r2SCAN run on NaLi2PSe4 (space group I-42m) finished: shortest P–Se bond length = 2.21 Å, shortest Li–Se bond length = 2.56 Å, shortest Na–Se bond length = 3.12 Å
r2SCAN run on Ta5Cu4Ge4 (space group I4/m, No. 87) finished: shortest Cu–Ge bond length = 2.37 Å, shortest Ta–Ge bond length = 2.62 Å
r2SCAN run on Sr3NiGa3 (space group C2/m, No. 12) finished: shortest Ni–Ga bond length = 2.42 Å, Ga–Ga nearest-neighbor distance = 2.76 Å, shortest Sr–Ga bond length = 3.22 Å
r2SCAN run on KNa2H3 (space group P-3m1, No. 164) finished: shortest Na–H bond length = 2.47 Å, shortest K–H bond length = 2.70 Å
r2SCAN+rVV10 run on Y3C (space group Immm, No. 71) finished: shortest Y–C bond length = 2.47 Å
r2SCAN+rVV10 run on Cs5PS4Cl2 (space group Amm2, No. 38) finished: shortest P–S bond length = 2.05 Å, shortest Cs–S bond length = 3.35 Å, shortest Cs–Cl bond length = 3.41 Å
r2SCAN run on La2GaGe3 (space group Fmmm, No. 69) finished: shortest Ga–Ge bond length = 2.46 Å, shortest La–Ge bond length = 3.24 Å
r2SCAN+U run on Ba2VF6 (space group P2_1/c, No. 14) finished: shortest V–F bond length = 2.06 Å, shortest Ba–F bond length = 2.64 Å